DFT results

Hf2La2O5S2 (#139), free holes / r2SCAN + SOC / thermopower at 600 K for a doping level of 1e+18 cm⁻³: 626 μV/K / thermopower at 600 K for a doping level of 1e+19 cm⁻³: 429 μV/K / thermopower at 600 K for a doping level of 1e+20 cm⁻³: 243 μV/K / thermopower at 600 K for a doping level of 1e+21 cm⁻³: 113 μV/K
LiY(CN2)2 (Pbcn), holes / r2SCAN + SOC / thermopower at 600 K for a doping level of 1e+18 cm⁻³: 739 μV/K / thermopower at 600 K for a doping level of 1e+19 cm⁻³: 541 μV/K / thermopower at 600 K for a doping level of 1e+20 cm⁻³: 346 μV/K / thermopower at 600 K for a doping level of 1e+21 cm⁻³: 170 μV/K
SrIn2N2 (P63/mmc), electrons / r2SCAN + SOC (remark: The undoped crystal's own electrons and holes change the coefficient by 10 μV/K or more up to 10¹⁸ per cm³ at 900 K, and the second set's often at heavier doping and lower temperature too. Those values hang on the gap, and on giving electrons and holes the same relaxation time. r2SCAN usually makes a gap too narrow. HSE06 gives these bands a gap of 1.12 eV) / thermopower at 600 K for a doping level of 1e+18 cm⁻³: -316 μV/K / thermopower at 600 K for a doping level of 1e+19 cm⁻³: -142 μV/K / thermopower at 600 K for a doping level of 1e+20 cm⁻³: -42 μV/K
CaZnSi (P63/mmc), electrons / HSE06 + SOC / thermopower at 600 K for a doping level of 1e+18 cm⁻³: -22 μV/K / thermopower at 600 K for a doping level of 1e+19 cm⁻³: -24 μV/K / thermopower at 600 K for a doping level of 1e+20 cm⁻³: -46 μV/K / thermopower at 600 K for a doping level of 1e+21 cm⁻³: -101 μV/K
calcium magnesium selenide CaMg5Se6 (#12), mobile electrons / HSE06 + SOC / thermopower at 600 K for a doping level of 1e+18 cm⁻³: -531 μV/K / thermopower at 600 K for a doping level of 1e+19 cm⁻³: -335 μV/K / thermopower at 600 K for a doping level of 1e+20 cm⁻³: -160 μV/K / thermopower at 600 K for a doping level of 1e+21 cm⁻³: -51 μV/K
BaFS (#12), mobile electrons / HSE06 + SOC / thermopower at 600 K for a doping level of 1e+18 cm⁻³: -748 μV/K / thermopower at 600 K for a doping level of 1e+19 cm⁻³: -549 μV/K / thermopower at 600 K for a doping level of 1e+20 cm⁻³: -353 μV/K / thermopower at 600 K for a doping level of 1e+21 cm⁻³: -167 μV/K
cobalt phosphosulfide (#61), mobile electrons / HSE06 + SOC / thermopower at 600 K for a doping level of 1e+18 cm⁻³: -707 μV/K / thermopower at 600 K for a doping level of 1e+19 cm⁻³: -509 μV/K / thermopower at 600 K for a doping level of 1e+20 cm⁻³: -320 μV/K / thermopower at 600 K for a doping level of 1e+21 cm⁻³: -175 μV/K
ClH3Li4O3 (#11), mobile electrons / HSE06 + SOC / thermopower at 600 K for a doping level of 1e+18 cm⁻³: -520 μV/K / thermopower at 600 K for a doping level of 1e+19 cm⁻³: -324 μV/K / thermopower at 600 K for a doping level of 1e+20 cm⁻³: -144 μV/K